Computed values

Ca3Sb2 in P-3m1, temperature: 900, bands: hse06, carriers: holes, doping: 19 | strained cells' levels (r²SCAN, without spin-orbit coupling) | valence-band deformation potential 3.8 eV
C18H12N2NiO4 in C2/m | r²SCAN+rVV10 | electron effective mass m* 3.00 m_0
Mg5Rh6Te in Cmmm | r²SCAN | formation energy per atom -0.56 eV/atom
yttrium bismuth arsenide Y3Bi2As in P-3m1 | r²SCAN+rVV10 | PDOS(E_F) of yttrium 4d orbitals per eV per atom of Y 0.16 | PDOS(E_F) of bismuth 6s orbitals per eV per atom of Bi 0.001 | PDOS(E_F) of bismuth 6p orbitals per eV per atom of Bi 0.12 | PDOS(E_F) of arsenic 4s orbitals per eV per atom of As 0.001 | PDOS(E_F) of arsenic 4p orbitals per eV per atom of As 0.051
B4AlP3As2 in Imm2 | GFN1-xTB (tight binding) | bulk modulus B_0 130 GPa
CaCuScTeS2 in Cmcm | r²SCAN shifted to the HSE06 gap | calculated onset energy in excess of the band gap E_g 1.16 eV | direct-transition absorption onset at α = 10 × 10⁴ cm⁻¹ 2.47 eV | absorption coefficient at 589 nm from direct transitions 3.5 per μm | η_max of an ideal 0.5 μm thick solar cell (direct transitions only) 16.3 %
P4/mmm BaNb7O9(001) on C2/m Ga2O3(100) | r²SCAN+rVV10 (remark: this method failed a lab check: work of separation) | work per unit area to separate the interface into two free surfaces 1.54 J m⁻²
C12H4N2S2 in P-1 | r²SCAN+rVV10 | electron DOS effective mass 2.7 m_0 | conduction band effective density of states N_c at 300 K 1.1e+20 cm^-3 | energy offset of the second conduction band from the first 0.03 eV | effective mass (holes) 3.0 m_0 | m_h* (DOS) 5.4 m_0 | VB effective density of states at 300 K 3.1e+20 cm^-3
ordered Zr0.75Ti0.25 in P6_3/mmc | r²SCAN | elastic constant C11 156 GPa | elastic constant C12 67.1 GPa | elastic constant C13 67.6 GPa | elastic constant C33 170 GPa | elastic constant C44 38.0 GPa
Zr-Ti-Au compound Zr2TiAu in P4/mmm, (110) face, slab thickness = 4.4 Å | BEEF-vdW | work function 3.98 eV
BaAl2(P2O7)2 in P-1, magnesium incorporated on the aluminum sublattice | r²SCAN with HSE06 band edges (remark: further charges may be stable) | (1-/0) defect level above the top of the valence band 1.85 eV | (1-/0) defect level below the bottom of the conduction band 5.63 eV
Ca-La-Mg compound CaLa2Mg in P4mm | GGA-PBEsol | ⟨ρλ⟩ (orientational average) 15.23 10⁻¹⁶ Ω m² | bulk resistivity × MFP, basal plane 12.99 10⁻¹⁶ Ω m² | ρλ figure of merit for c-axis transport 23.27 10⁻¹⁶ Ω m² | polycrystalline Poisson's ratio ν (Hill average) 0.239 | longitudinal wave velocity of the polycrystalline aggregate 3.284 km/s | isotropic aggregate V_S 1.924 km/s
WIr3/F-terminated diamond(100) interface | r²SCAN | interface energy per unit area -0.88 J m⁻²
zinc molybdenum oxide ZnMo2O7 in P2_1, fluorine incorporated on the oxygen sublattice, 2a position with (x, y, z) = (0.25, 0.79, 0.41) | r²SCAN with HSE06 band edges | (0/1+) defect level above the top of the valence band 3.51 eV | (0/1+) defect level below the bottom of the conduction band 1.34 eV | (1-/0) defect level above the top of the valence band 4.60 eV | (1-/0) defect level below the bottom of the conduction band 0.25 eV
Mn-Fe-Co-Ni compound Mn3FeCo2Ni6 in Pmm2, +1% isotropic strain within the (001) plane | HSE | magnetic moment per atom 1.81 μ_B/atom
AgZn3GaS5 in P1, electrons | HSE06 with spin–orbit coupling | thermopower at 900 K for a doping level of 1e+18 cm⁻³ -436 uV/K | thermopower at 900 K for a doping level of 1e+19 cm⁻³ -243 uV/K | thermopower at 900 K for a doping level of 1e+20 cm⁻³ -89 uV/K
Ba2SrI6 in P-62m | HSE | calculated smallest valence-to-conduction band gap at the same k-point 3.809 eV | modulus of rigidity (Hill average) 9.69 GPa | Young's modulus (Voigt–Reuss–Hill average) 25.61 GPa | C11 36.80 GPa | C12 21.91 GPa | C13 17.21 GPa
BaGeTeO6 in P-6c2 | r²SCAN | formation energy relative to the convex hull 0.0 meV atom⁻¹ | cohesive energy 4.77 eV/atom | ρ_calc 5.46 g/cc | E_form (SOC) -1.955 eV/atom
calcium rhodium arsenide CaRh5As2 in Immm | r²SCAN | Im ε_inter at ħω = 3 eV 12 | Im ε_inter at ħω = 5 eV 5.8
Zr3Mn2Au in P4/mmm | r²SCAN | mean Bader charge on zirconium atoms 1.01 e | mean Bader charge on manganese atoms -0.80 e | mean Bader charge on gold atoms -1.42 e
SrRhB in P4/nmm | r²SCAN+rVV10 | principal EFG component V_zz at the Sr site -7.08 ×10²¹ V/m² | asymmetry parameter η of the Sr EFG tensor 0.00 | Sr quadrupolar coupling constant C_Q (absolute value) 52.2 MHz | highest nuclear quadrupole resonance frequency of strontium 8.70 MHz | principal EFG component V_zz at the Rh site 11.1 ×10²¹ V/m² | asymmetry parameter η of the Rh EFG tensor 0.00
Y3PtGe3 in C2/m | r²SCAN | Im ε_inter at ħω = 0.5 eV 38 | Im ε_inter at ħω = 0.75 eV 42 | Im ε_inter at ħω = 1 eV 30 | Im ε_inter at ħω = 1.25 eV 16 | Im ε_inter at ħω = 1.5 eV 13 | Im ε_inter at ħω = 2 eV 14
ordered InAs0.75P0.25 in Pmm2, tin incorporated on the indium sublattice, 1a position with (x, y, z) = (0, 0, 0) | HSE | (0/1+) defect level above the top of the valence band 0.64 eV | (0/1+) defect level below the bottom of the conduction band 0.00 eV
triclinic Mg2B2O5 | r²SCAN | ΔE(VB1–VB2) 0.16 eV
BeHgS2 in Pmn21, (100) surface, 7.4 Å film | HSE | E_vac − E_CBM 3.75 eV
Cu2ZnGeTe3.75S0.25 in I-4, configurationally random alloy | r²SCAN+rVV10 | mixing enthalpy 9.3 meV atom⁻¹ | interaction parameter of mixing Ω_mix 0.316 eV per shared site | ρ_calc 5.96 g/cc | relative volume of mixing ΔV_mix/V_Vegard 0.0 %
silver lead bromide AgPb2Br5 in C2/c, conduction electrons | HSE06 with spin–orbit coupling | thermopower at 300 K for a doping level of 1e+18 cm⁻³ -638 uV/K | thermopower at 300 K for a doping level of 1e+19 cm⁻³ -440 uV/K | thermopower at 300 K for a doping level of 1e+20 cm⁻³ -243 uV/K | thermopower at 300 K for a doping level of 1e+21 cm⁻³ -64 uV/K
Ta-Fe-Rh compound Ta4FeRh in P4/mcc | r²SCAN | ρ × λ (worst axis) 20.5 ×10⁻¹⁶ Ω m² | transport spin polarization 19 %
ordered zincblende In0.5Ga0.5As, C_i diffusion, +2 charge state | HSE | (0 0 1) in-plane migration barrier 1.05 eV
Ba-Ir-Bi compound BaIrBi3 in Pmn2_1 | r²SCAN+rVV10 | principal EFG component V_zz at the Ba site -6.44 ×10²¹ V/m² | asymmetry parameter η of the Ba EFG tensor 0.77 | Ba quadrupolar coupling constant C_Q (absolute value) 36.8 MHz | highest nuclear quadrupole resonance frequency of barium 20.1 MHz
NbI5Br in Cm | r²SCAN+rVV10 | cell volume per atom 44.2 Å3/atom
Ca2GaNbO6 in C2/m | r²SCAN | formation energy relative to the convex hull 18 meV atom⁻¹ | cohesive energy 6.00 eV/atom | ρ_calc 4.88 g/cc